Simulation summary

PBEsol gives tetragonal Rh2CuSn (P4/mmm, No. 123) a unit cell volume of 57.84 Å³, a number of formula units Z of 1 and a volume per atom of 14.46 Å³.

r²SCAN predicts that orthorhombic BaLaSiN3 (Cmce, No. 64) has a unit cell volume of 764.2 Å³ and a number of formula units Z of 8.

PET-MAD-S 1.6 (machine-learned potential) predicts that half-Heusler HfNiSn (F-43m) has a unit cell volume of 223.2 Å³ and a number of formula units Z of 4.

PBE predicts that orthorhombic ordered W0.5Mo0.5N (Imm2, No. 44) has a unit cell volume of 81.89 Å³, a number of atoms in the cell of 8 and a volume per atom of 10.24 Å³.

vdW-DF-cx predicts that trigonal MgZn5O6 (P-3m1, No. 164) has a unit cell volume (12 atoms) of 117.1 Å³ and a volume per atom of 9.758 Å³.

PBEsol gives cubic NbPtGa (F-43m, No. 216) a unit cell volume (12 atoms) of 215.6 Å³.

r2SCANh predicts that Ag8HgZn15B8O32 (I-4) has a unit cell volume of 1338 Å³ and a number of formula units Z of 2.

r²SCAN predicts that α-MnSe (Fm-3m, No. 225) has a unit cell volume of 159.4 Å³ and a number of atoms in the cell of 8.